Within DFT-PBE, KMgAs in P4/nmm is found to have a calculated band gap of 1.29 eV.

GeCl3 in R-3, #148 was studied in DD-RSH-CAM with spin-orbit coupling, where its calculated band gap equals 6.98 eV.

Within DFT-HSE06, Ti3PdS6 in P31m, #157 is found to have a calculated band gap of 0.45 eV.

Within DFT (LDA), Ge2AsF in Pmn2_1, #31 is found to have a calculated band gap of 0.28 eV.

SrSiOS2 in P2_12_12_1, #19 was studied in DFT-r2SCAN, where its calculated band gap equals 4.38 eV.

Ba5H8Cl2 in R3m was studied in an optimally tuned hybrid with spin-orbit coupling, where its calculated band gap equals 2.44 eV.

Within DFT-r2SCAN, TiP2 in Pnma, #62 is found to have a calculated band gap of 0.00 eV.

Within DFT-HSE06, PtPbF6 in R-3m, #166 is found to have a calculated band gap of 3.85 eV.